{"formula": "BaSrPdF6", "sg": "Aea2", "xc": "r2SCAN meta-GGA", "remark": "signs depend on the cell's orientation", "e15 coefficient [C/m²]": -0.08, "e24 coefficient [C/m²]": -0.08, "e31 coefficient [C/m²]": 0.03, "e32 coefficient [C/m²]": 0.03, "e33 coefficient [C/m²]": 0.00}
{"formula": "Ge3P4", "sg": "P-43m", "xc": "r2SCAN meta-GGA", "remark": "signs depend on the cell's orientation", "e14 coefficient [C/m²]": 0.27}
{"formula": "CaCr2O7", "sg": "P2_1", "xc": "r2SCAN meta-GGA", "remark": "signs depend on the cell's orientation", "e14 coefficient [C/m²]": 0.01, "e16 coefficient [C/m²]": -0.04, "e21 coefficient [C/m²]": -0.12, "e22 coefficient [C/m²]": -0.04, "e23 coefficient [C/m²]": -0.19, "e25 coefficient [C/m²]": -0.01}
{"formula": "BeSnAsP", "sg": "I2_12_12_1", "xc": "r2SCAN meta-GGA", "remark": "signs depend on the cell's orientation", "e14 coefficient [C/m²]": 0.07, "e25 coefficient [C/m²]": 0.06, "e36 coefficient [C/m²]": 0.05}
{"formula": "Ce3BeCrS7", "sg": "P6_3", "xc": "r2SCAN+U and PBEsol+U", "remark": "signs depend on the cell's orientation", "e14 coefficient [C/m²]": -0.09, "e15 coefficient [C/m²]": 0.17, "e31 coefficient [C/m²]": -0.05, "e33 coefficient [C/m²]": -1.21}
{"formula": "Ba3CaMo2O9", "sg": "C2", "xc": "r2SCAN+U and HSE06", "remark": "signs depend on the cell's orientation", "e34 coefficient [C/m²]": -0.63, "e36 coefficient [C/m²]": -0.13}
{"formula": "CdC7H2O6·3H2O", "sg": "P1", "xc": "r2SCAN meta-GGA", "remark": "signs depend on the cell's orientation", "e11 coefficient [C/m²]": 0.31, "e12 coefficient [C/m²]": 0.06, "e13 coefficient [C/m²]": 0.09, "e14 coefficient [C/m²]": 0.02, "e15 coefficient [C/m²]": 0.11, "e16 coefficient [C/m²]": -0.01}
{"formula": "MgIn2Te2Se2", "sg": "C2", "xc": "r2SCAN+rVV10 and r2SCAN", "remark": "signs depend on the cell's orientation", "e34 coefficient [C/m²]": 0.12, "e36 coefficient [C/m²]": 0.05}
{"formula": "Ag2ZnSnTeS3", "sg": "Cm", "xc": "r2SCAN+rVV10 and r2SCAN", "remark": "signs depend on the cell's orientation", "e31 coefficient [C/m²]": 0.14, "e32 coefficient [C/m²]": -0.19, "e33 coefficient [C/m²]": -0.10, "e35 coefficient [C/m²]": 0.02}
{"formula": "SiPN3", "sg": "P2_1", "xc": "r2SCAN meta-GGA", "remark": "signs depend on the cell's orientation", "e34 coefficient [C/m²]": -0.32, "e36 coefficient [C/m²]": -0.11}
{"formula": "W2OF8", "sg": "P1", "xc": "r2SCAN+U+rVV10 and HSE06", "remark": "signs depend on the cell's orientation", "e31 coefficient [C/m²]": 0.09, "e32 coefficient [C/m²]": -0.11, "e33 coefficient [C/m²]": 0.00, "e34 coefficient [C/m²]": -0.02, "e35 coefficient [C/m²]": 0.03, "e36 coefficient [C/m²]": 0.06}
{"formula": "BaNiFeF7", "sg": "Cc", "xc": "r2SCAN+U and HSE06", "remark": "signs depend on the cell's orientation", "e11 coefficient [C/m²]": -0.08, "e12 coefficient [C/m²]": -0.15, "e13 coefficient [C/m²]": -0.07, "e15 coefficient [C/m²]": 0.06, "e24 coefficient [C/m²]": -0.06, "e26 coefficient [C/m²]": -0.04}
{"formula": "Zn2MnTe3", "sg": "Cc", "xc": "r2SCAN+rVV10 and PBEsol+U", "remark": "signs depend on the cell's orientation", "e31 coefficient [C/m²]": 0.02, "e32 coefficient [C/m²]": 0.01, "e33 coefficient [C/m²]": -0.04, "e35 coefficient [C/m²]": 0.00}
{"formula": "CuCoTeO6", "sg": "Pc", "xc": "r2SCAN+U and HSE06", "remark": "signs depend on the cell's orientation", "e31 coefficient [C/m²]": 0.14, "e32 coefficient [C/m²]": 0.17, "e33 coefficient [C/m²]": -0.12, "e35 coefficient [C/m²]": -0.05}
{"formula": "LiSr3Be3(BO3)3F4", "sg": "R3m", "xc": "r2SCAN meta-GGA", "remark": "signs depend on the cell's orientation", "e15 coefficient [C/m²]": -0.16, "e22 coefficient [C/m²]": 0.60, "e31 coefficient [C/m²]": -0.04, "e33 coefficient [C/m²]": -0.26}
{"formula": "NaAg(NO2)2", "sg": "Fdd2", "xc": "r2SCAN meta-GGA", "remark": "signs depend on the cell's orientation", "e15 coefficient [C/m²]": -0.09, "e24 coefficient [C/m²]": 0.03, "e31 coefficient [C/m²]": 0.04, "e32 coefficient [C/m²]": -0.04, "e33 coefficient [C/m²]": -0.02}